Computed values

When Fe2O12Se4Zn (space group Pc, no. 7) is calculated with r2SCAN+U, the number of electrons in occupied 2p states per O atom is 5.0 and the VBM-referenced center of mass of the occupied O 2p partial DOS is -2.93 eV.